Computed values

## AgC6F5 in Cmcm, +3.38% shear strain between [001] and [100]
PBE0 results
calculated minimum vertical band gap: 5.425 eV

## rhombohedral lanthanum sulfide iodide in R-3m, rhombohedral
DD-RSH-CAM results
calculated minimum vertical band gap: 4.424 eV

## CsNa2BiBr6 in R3, +2.4% biaxial strain in the (0001) plane, other dimensions held
HSE06 results
calculated minimum vertical band gap: 4.545 eV

## orthorhombic Sr4SeTe3 in Cmmm, orthorhombic, +1.2% [100] uniaxial strain
DSH results
calculated minimum vertical band gap: 2.911 eV